DFT results

| Compound | Symmetry | Functional | Result |
|---|---|---|---|
| mercury beryllium sulfide HgBe₃S₄ | Cm | SevenNet-0 (machine-learned potential) | conventional cell volume (Z = 2) 278.8 Å³ |
| strontium rhodium oxide SrRh₂O₄ | Fd3̄m | DFT (r2SCAN) | volume of the conventional unit cell 738.6 Å³; number of atoms in the cell 56; volume per atom 13.19 Å³ |
| Pb2HgZn3Te6 | P3m1 | DFT (r2SCAN) | unit cell volume 418.5 Å³; number of formula units Z 1 |
| BiGaInSb | R3m | DFT-PBEsol | conventional cell volume (hexagonal axes) 1600 Å³; number of formula units Z 12; volume per atom 33.33 Å³ |
| LaAu₂Pt₃ intermetallic | Cmmm | r2SCAN+SOC | cell volume V 234.4 Å³; number of atoms in the cell 12 |
| erbium chloride ErCl₃ | C2/m | hybrid DFT (HSE06) | volume of the conventional unit cell 566.9 Å³; number of atoms in the cell 16 |
| radium gadolinium tantalum oxide Ra₂GdTaO₆ | Fm3̄m | DFT (r2SCAN) | volume of the conventional unit cell 635.2 Å³; number of formula units Z 4 |
| Ta₃Ru₂Al intermetallic | P4/mmm | AM05 | unit cell volume (6 atoms) 95.75 Å³ |
| RhBi₄ intermetallic | P4/nbm | DFT (r2SCAN) | cell volume V 274.4 Å³; number of formula units Z 2 |
| calcium gold sulfide Ca₄Au₂S | P2₁/m | MACE-MPA-0 (machine-learned potential) | cell volume (Z = 2) 410.6 Å³; volume per atom 29.33 Å³ |
| C₄NbSi₂W | P3m1 | PET-OMAD-S (machine-learned potential) | unit-cell volume (8 atoms) 94.41 Å³ |
| CsNaCuS3 | C2 | DFT (r2SCAN) | unit cell volume (Z = 4) 719.5 Å³ |